Simulation summary

1. alpha-quartz silica, N-N pair (NO–NO): HSE06 (remark: the host may rearrange around N_O–N_O(+2)) E(+2/+1) - E_VBM 0.84 eV, E_CBM - E(+2/+1) 6.94 eV
2. Ba₂Sn₃O₈ in #12, Ba-site K (KBa): HSE06 (remark: further charges may be stable) E(+1/-1) - E_VBM 0.77 eV, E_CBM - E(+1/-1) 3.10 eV
3. anatase titanium dioxide, W in an interstitial position (Wᵢ): HSE06 E(+3/+2) - E_VBM 3.28 eV, E_CBM - E(+3/+2) 0.39 eV
4. ordered GaSb₀.₂₅As₀.₇₅ in #215, As-site vacancy (VAs): DD-RSH-CAM (remark: further charges may be stable) E(+1/-1) - E_VBM 0.37 eV, E_CBM - E(+1/-1) 0.53 eV
5. Mg₂Si₂As₃P in #5, P-site vacancy (VP): r²SCAN with HSE06 band edges (remark: further charges may be stable) E(+3/+1) - E_VBM 0.10 eV, E_CBM - E(+3/+1) 1.74 eV, E(+1/0) - E_VBM 0.86 eV, donor ionization energy (+1/0) 0.98 eV, acceptor ionization energy (0/-1) 1.14 eV, E_CBM - E(0/-1) 0.69 eV
6. LuTaO₄ (lutetium tantalate) in #88, Lu-site Mg (MgLu): r²SCAN with HSE06 band edges E(+1/-1) - E_VBM 1.01 eV, E_CBM - E(+1/-1) 5.00 eV
7. Y4Al2O9 in P21/c, interstitial Y: DD-RSH-CAM (remark: further charges may be stable) acceptor ionization energy (0/-1) 6.77 eV, E_CBM - E(0/-1) 0.98 eV, E(-1/-3) - E_VBM 7.32 eV, E_CBM - E(-1/-3) 0.43 eV
8. CdAsP in #24, P-site S (SP): DD-RSH-CAM E(+1/0) - E_VBM 1.14 eV, donor ionization energy (+1/0) 0.01 eV